{"compound": "rhombohedral Li2TaNbO6", "space_group": "R3, #146", "system": "Ta monovacancy (V_Ta)", "method": "r2SCAN with HSE06 band edges", "(3+/2+) thermodynamic transition level above the valence band edge [eV]": 0.56, "(3+/2+) thermodynamic transition level below the conduction band edge [eV]": 4.55, "(0/5−) thermodynamic transition level above the valence band edge [eV]": 2.36, "(0/5−) thermodynamic transition level below the conduction band edge [eV]": 2.74}
{"compound": "baddeleyite (ZrO2)", "system": "N–Sc defect pair (N_O–Sc_Zr)", "method": "r2SCAN", "(2+/+) thermodynamic transition level above the valence band edge [eV]": 1.04, "(+/2−) thermodynamic transition level above the valence band edge [eV]": 1.39}
{"compound": "corundum (Al2O3)", "system": "La–vacancy defect pair (La_Al–V_O)", "method": "r2SCAN", "(2+/+) thermodynamic transition level above the valence band edge [eV]": 3.35, "(+/0) thermodynamic transition level above the valence band edge [eV]": 4.01, "(0/−) thermodynamic transition level above the valence band edge [eV]": 6.12, "(−/2−) thermodynamic transition level above the valence band edge [eV]": 7.19}
{"compound": "cubic CaF2", "system": "La–Y defect pair (La_Ca–Y_Ca)", "method": "r2SCAN", "(2+/+) thermodynamic transition level above the valence band edge [eV]": 6.67}
{"compound": "monoclinic Cu2HgGeSeS3", "space_group": "Cm, #8", "system": "Cu monovacancy (V_Cu)", "method": "r2SCAN with HSE06 band edges", "(0/−) thermodynamic transition level above the valence band edge [eV]": 0.04, "(0/−) thermodynamic transition level below the conduction band edge [eV]": 0.90}
{"compound": "triclinic Pr2MoB2O9", "space_group": "P-1, #2", "system": "H interstitial (H_i)", "method": "r2SCAN with HSE06 band edges", "remark": "further charges may be stable; 4f levels left out", "(+/−) thermodynamic transition level above the valence band edge [eV]": 3.90, "(+/−) thermodynamic transition level below the conduction band edge [eV]": 0.83}
{"compound": "half-Heusler LiAlGe", "system": "Al self-interstitial (Al_i)", "method": "HSE06", "remark": "further charges may be stable", "(+/0) thermodynamic transition level above the valence band edge [eV]": 0.40, "(+/0) thermodynamic transition level below the conduction band edge [eV]": 0.01}
{"compound": "tetragonal Pb2ZrTiO6", "space_group": "P4mm, #99", "system": "O monovacancy (V_O), site 1b at 0.5 0.5 0.41", "method": "HSE06", "remark": "further charges may be stable", "(2+/+) thermodynamic transition level above the valence band edge [eV]": 3.01, "(2+/+) thermodynamic transition level below the conduction band edge [eV]": 0.00, "(+/0) thermodynamic transition level above the valence band edge [eV]": 3.01, "(+/0) thermodynamic transition level below the conduction band edge [eV]": 0.00}
{"compound": "tetragonal Be2GeSiAs4", "space_group": "I-4, #82", "system": "Si monovacancy (V_Si)", "method": "r2SCAN with HSE06 band edges", "(+/0) thermodynamic transition level above the valence band edge [eV]": 0.12, "(+/0) thermodynamic transition level below the conduction band edge [eV]": 1.13}
{"compound": "yavapaiite-type BaGe(PO4)2", "system": "Cl on the O site (Cl_O), site 4i at 0.32 0 0.88", "method": "HSE06", "(+/−) thermodynamic transition level above the valence band edge [eV]": 4.33, "(+/−) thermodynamic transition level below the conduction band edge [eV]": 2.21}
{"compound": "monoclinic Cu2ZnSiTe2S2", "space_group": "C2, #5", "system": "Zn monovacancy (V_Zn)", "method": "r2SCAN with HSE06 band edges", "(0/−) thermodynamic transition level above the valence band edge [eV]": 0.06, "(0/−) thermodynamic transition level below the conduction band edge [eV]": 1.72, "(−/2−) thermodynamic transition level above the valence band edge [eV]": 0.37, "(−/2−) thermodynamic transition level below the conduction band edge [eV]": 1.41}
{"compound": "orthorhombic Cd2ZnO3", "space_group": "Imm2, #44", "system": "Li on the Cd site (Li_Cd)", "method": "r2SCAN with HSE06 band edges", "remark": "further charges may be stable", "(0/−) thermodynamic transition level above the valence band edge [eV]": 0.20, "(0/−) thermodynamic transition level below the conduction band edge [eV]": 1.06}
{"compound": "half-Heusler HfCoSb", "system": "Sb monovacancy (V_Sb)", "method": "r2SCAN with HSE06 band edges", "(+/0) thermodynamic transition level above the valence band edge [eV]": 0.72, "(+/0) thermodynamic transition level below the conduction band edge [eV]": 0.76, "(0/−) thermodynamic transition level above the valence band edge [eV]": 0.81, "(0/−) thermodynamic transition level below the conduction band edge [eV]": 0.67, "(−/2−) thermodynamic transition level above the valence band edge [eV]": 0.97, "(−/2−) thermodynamic transition level below the conduction band edge [eV]": 0.51}
{"compound": "cubic BN", "space_group": "F-43m, #216", "system": "O–H defect pair (O_N–H_i)", "method": "PBE0", "(2+/0) thermodynamic transition level above the valence band edge [eV]": 2.85}
{"compound": "Sb4(P2Se6)3", "space_group": "P21/c", "system": "Se vacancy, site 4e at 0.13 0.15 0.06", "method": "HSE06", "(2+/0) thermodynamic transition level above the valence band edge [eV]": 0.39, "(2+/0) thermodynamic transition level below the conduction band edge [eV]": 1.68, "(0/−) thermodynamic transition level above the valence band edge [eV]": 1.80, "(0/−) thermodynamic transition level below the conduction band edge [eV]": 0.27, "(−/2−) thermodynamic transition level above the valence band edge [eV]": 1.86, "(−/2−) thermodynamic transition level below the conduction band edge [eV]": 0.21}
{"compound": "monoclinic LiBeN", "space_group": "P2_1/c, #14", "system": "N self-interstitial (N_i)", "method": "HSE06", "(+/0) thermodynamic transition level above the valence band edge [eV]": 0.96, "(+/0) thermodynamic transition level below the conduction band edge [eV]": 2.94, "(0/−) thermodynamic transition level above the valence band edge [eV]": 1.90, "(0/−) thermodynamic transition level below the conduction band edge [eV]": 1.99, "(−/3−) thermodynamic transition level above the valence band edge [eV]": 3.59, "(−/3−) thermodynamic transition level below the conduction band edge [eV]": 0.31}
{"compound": "ordered Hf0.5Zr0.5O2", "space_group": "Pc, #7", "system": "Ga–Sr defect pair (Ga_Hf–Sr_Hf), an ordered alloy", "method": "HSE06", "remark": "the host may rearrange around Ga_Hf–Sr_Hf(-1)", "(−/3−) thermodynamic transition level above the valence band edge [eV]": 1.81, "(−/3−) thermodynamic transition level below the conduction band edge [eV]": 3.77}
{"compound": "orthorhombic CsSbF4", "space_group": "Pbam, #55", "system": "Sr on the Cs site (Sr_Cs), site 4h at 0.14 0.76 0.5", "method": "r2SCAN with HSE06 band edges", "(+/0) thermodynamic transition level above the valence band edge [eV]": 3.16, "(+/0) thermodynamic transition level below the conduction band edge [eV]": 2.68}
{"compound": "orthorhombic Y3GaS6", "space_group": "Cmc2_1, #36", "system": "Ga-on-S antisite defect (Ga_S), site 4a at 0 0.46 0.77", "method": "DD-RSH-CAM", "remark": "further charges may be stable", "(3+/2+) thermodynamic transition level above the valence band edge [eV]": 1.73, "(3+/2+) thermodynamic transition level below the conduction band edge [eV]": 1.81, "(2+/+) thermodynamic transition level above the valence band edge [eV]": 1.87, "(2+/+) thermodynamic transition level below the conduction band edge [eV]": 1.67, "(+/0) thermodynamic transition level above the valence band edge [eV]": 2.42, "(+/0) thermodynamic transition level below the conduction band edge [eV]": 1.12}
{"compound": "Zn3In2Se6", "space_group": "R3", "system": "interstitial Se", "method": "r2SCAN+rVV10 with HSE06 band edges", "(+/0) thermodynamic transition level above the valence band edge [eV]": 0.58, "(+/0) thermodynamic transition level below the conduction band edge [eV]": 1.30}
{"compound": "tetragonal MgHfMoO6", "space_group": "P4_2nm, #102", "system": "O monovacancy (V_O), site 4c at 0.21 0.21 0.17", "method": "r2SCAN with HSE06 band edges", "remark": "further charges may be stable", "(2+/+) thermodynamic transition level above the valence band edge [eV]": 2.20, "(2+/+) thermodynamic transition level below the conduction band edge [eV]": 0.88}
{"compound": "Ca5Ga2Sb6", "space_group": "Pbam", "system": "Se on Sb's site, site 4h at 0.16 0.09 0.5", "method": "r2SCAN+rVV10 with HSE06 band edges", "remark": "further charges may be stable", "(+/−) thermodynamic transition level above the valence band edge [eV]": 0.35, "(+/−) thermodynamic transition level below the conduction band edge [eV]": 0.02}
{"compound": "orthorhombic HfSnS3", "space_group": "Pnma, #62", "system": "S monovacancy (V_S), site 4c at 0.27 0.25 0.22", "method": "DD-RSH-CAM", "remark": "further charges may be stable", "(2+/+) thermodynamic transition level above the valence band edge [eV]": 0.89, "(2+/+) thermodynamic transition level below the conduction band edge [eV]": 0.93, "(+/0) thermodynamic transition level above the valence band edge [eV]": 1.13, "(+/0) thermodynamic transition level below the conduction band edge [eV]": 0.69}
{"compound": "orthorhombic As2O5", "space_group": "P2_12_12_1, #19", "system": "Si on the As site (Si_As), site 4a at 0.12 0.03 0.28", "method": "DD-RSH-CAM", "remark": "further charges may be stable", "(0/−) thermodynamic transition level above the valence band edge [eV]": 2.33, "(0/−) thermodynamic transition level below the conduction band edge [eV]": 3.59}